r²SCAN run on PdLa2Sr (Cmcm) finished: energy above the hull (EAH) = 89 meV per atom, atomization energy per atom = 3.79 eV per atom, Fermi-level density of states = 0.89 per eV per atom, unrenormalized Sommerfeld coefficient γ0 = 8.40 mJ/(mol K²), mass density = 5.58 g/cm3
PBEsol+DMFT run on tetragonal chromium monoboride (CrB) finished: Sommerfeld constant = 2.926 mJ/(mol K²)
PBEsol+DMFT run on NiCo3Zr4Si4 (I-42m), +1.5% equibiaxial strain in (001) finished: Sommerfeld constant = 69.18 mJ/(mol K²)
r²SCAN run on Fe6Y12Ge (Im-3) finished: energy above the hull (EAH) = 125 meV per atom, atomization energy per atom = 4.29 eV per atom, Fermi-level density of states = 0.88 per eV per atom, unrenormalized Sommerfeld coefficient γ0 = 39.3 mJ/(mol K²), mass density = 5.25 g/cm3
r²SCAN run on Sc5Mg2Rh2Pd (P4/mbm) finished: energy above the hull (EAH) = 57 meV per atom, atomization energy per atom = 4.44 eV per atom, Fermi-level density of states = 0.85 per eV per atom, unrenormalized Sommerfeld coefficient γ0 = 20.1 mJ/(mol K²), mass density = 4.74 g/cm3
r²SCAN run on Rh3La2Sb2 (I2_13) finished: energy above the hull (EAH) = 24 meV per atom, atomization energy per atom = 5.13 eV per atom, Fermi-level density of states = 0.42 per eV per atom, unrenormalized Sommerfeld coefficient γ0 = 7.00 mJ/(mol K²), mass density = 8.30 g/cm3, formation energy per atom including spin-orbit coupling = -0.941 eV per atom
r²SCAN run on Fe6BC (Pmc21) finished: energy above the hull (EAH) = 97 meV per atom, atomization energy per atom = 5.22 eV per atom, Fermi-level density of states = 0.54 per eV per atom, unrenormalized Sommerfeld coefficient γ0 = 10.08 mJ/(mol K²), mass density = 7.63 g/cm3
r²SCAN run on ZnBeS2 (P3m1) finished: vibrational contribution to the entropy at 50 K = 6.0 J/(mol K), vibrational contribution to the entropy at 100 K = 22.4 J/(mol K), vibrational contribution to the entropy at 200 K = 58.8 J/(mol K), vibrational contribution to the entropy at 298 K = 89.2 J/(mol K), vibrational contribution to the entropy at 600 K = 152.0 J/(mol K), vibrational contribution to the entropy at 1000 K = 201.2 J/(mol K)
r²SCAN run on Pd3Ga7 with In on 6 of 14 Ga sites finished: (V_compound − V_elements)/V_elements = -6.16 %, ΔfH = -0.424 eV/atom, energy with respect to the most stable combination of other phases = 0.016 eV/atom
r²SCAN run on D03 W3Ta finished: specific heat (300 K) = 0.132 kJ/(kg K), electronic specific heat Cel = 1.2 J/(mol K)
r²SCAN run on amorphous Fe75.8Si13B9Nb2Ag0.2 (remark: a learned potential made the glass) finished: lattice vibrational entropy at room temperature = 3.22 k_B per atom, zero-point energy per atom = 44.1 meV per atom
r²SCAN+rVV10 run on C8H10BrNO (P-1) finished: vibrational contribution to the entropy at 50 K = 29 J/(mol K), vibrational contribution to the entropy at 100 K = 78 J/(mol K), vibrational contribution to the entropy at 200 K = 155 J/(mol K), vibrational contribution to the entropy at 298 K = 223 J/(mol K), vibrational contribution to the entropy at 600 K = 397 J/(mol K), vibrational contribution to the entropy at 1000 K = 580 J/(mol K)
r²SCAN run on a-Fe0.6B0.28Ni0.12 (remark: a learned potential made the glass) finished: lattice vibrational entropy at room temperature = 2.79 k_B per atom, zero-point energy per atom = 53.8 meV per atom
PBEsol+DMFT run on RhCaP (P-6m2) finished: Sommerfeld constant = 5.247 mJ/(mol K²)
PBEsol+DMFT run on CuNi5 (P4/mmm), (101) face, d_slab = 4.8 Å finished: Sommerfeld constant = 266.64 mJ/(mol K²)
PET-OMat, harmonic, on a structure that the potential relaxed and DFT didn't run on VInTe3 (P2_1/m) finished: ω_upper/ω_lower of the lowest phonon gap (MLIP, 1 if none) = 1.21, EZP (ML potential) = 22.0 meV per atom, vibrational entropy at 298 K from a machine-learning potential = 215.5 J/(mol K)
PBEsol+DMFT run on TiNaSe2 (C2/c) finished: Sommerfeld constant = 24.412 mJ/(mol K²)
r²SCAN run on a-Fe0.88P0.12 (remark: a learned potential made the glass; some cells are partly ordered) finished: lattice vibrational entropy at room temperature = 3.46 k_B per atom, zero-point energy per atom = 38.4 meV per atom
r²SCAN run on cubic Laves phase dysprosium dialuminide (DyAl2) finished: energy above the hull (EAH) = 0.0 meV per atom, Fermi-level density of states = 0.69 per eV per atom, unrenormalized Sommerfeld coefficient γ0 = 4.89 mJ/(mol K²), mass density = 5.99 g/cm3; vs experiment: density = 5.965 g/cm³ (X-ray density)
PBEsol+DMFT run on RuWTa2 (Fm-3m) finished: Sommerfeld constant = 2.880 mJ/(mol K²)
PET-OMAD-S (machine-learned potential) run on ZrSiC2 (P6_3mc) finished: entropy at 298.15 K = 64.96 J/(mol K)
r²SCAN run on TiCuAg (P4/nmm) finished: energy above the hull (EAH) = 69 meV per atom, atomization energy per atom = 3.84 eV per atom, Fermi-level density of states = 0.31 per eV per atom, unrenormalized Sommerfeld coefficient γ0 = 2.22 mJ/(mol K²), mass density = 7.94 g/cm3
r²SCAN+rVV10 run on VSe4At (C2/c) finished: energy above the hull (EAH) = 16 meV per atom, Fermi-level density of states = 0.18 per eV per atom, unrenormalized Sommerfeld coefficient γ0 = 2.58 mJ/(mol K²), mass density = 5.66 g/cm3, formation energy per atom including spin-orbit coupling = -0.415 eV per atom
r²SCAN run on InGeO3 (P-31m) finished: vibrational contribution to the entropy at 50 K = 7.0 J/(mol K), vibrational contribution to the entropy at 100 K = 24.5 J/(mol K), vibrational contribution to the entropy at 200 K = 64.5 J/(mol K), vibrational contribution to the entropy at 298 K = 98.5 J/(mol K), vibrational contribution to the entropy at 600 K = 173.5 J/(mol K), vibrational contribution to the entropy at 1000 K = 234.0 J/(mol K)